Computed values

Within r2SCAN+U, MnSnF$_6$ (manganese tin fluoride) (R-3) is found to have an elastic constant (C11) of 36.8 GPa, an elastic constant (C12) of -11.3 GPa, an elastic constant (C13) of 18.7 GPa, an elastic constant (C33) of 63.3 GPa, an elastic constant (C44) of 36.9 GPa and an elastic constant (C14) of -17.8 GPa.
C12H8CdCl2N2 (C2/c) was studied in r2SCAN+rVV10 (remark: elastically unstable), where its elastic constant (C46) equals -2.9 GPa.